Calculated properties

r²SCAN+rVV10 with HSE06 band edges gives the cubic TiIr3(100)/monoclinic InGa3N4(010) [wurtzite (11-20)] interface (remark: this method failed a lab check: a barrier's change between two metals on one substrate) an n-type barrier height of 0.56 eV and a p-type barrier height of 1.63 eV.
r²SCAN+rVV10 with HSE06 band edges predicts that the monoclinic TaTe2(20-1)/α-B6O(0001) interface (remark: this method failed a lab check: a barrier's change between two metals on one substrate) has an n-type barrier height of -0.03 eV and a p-type barrier height of 2.83 eV.
r²SCAN with HSE06 band edges predicts that the NiB/O-terminated diamond(111) interface (remark: this method failed its lab check) has an n-type barrier height of 2.87 eV and a p-type barrier height of 2.42 eV.
r²SCAN+rVV10 with HSE06 band edges gives SnO monolayer on an AuAl2(111) electrode (remark: the sheet didn't stay whole; this method failed a lab check: a barrier's change between two contacts, against spectra) an n-type barrier height of 1.614 eV and a p-type barrier height of 2.375 eV.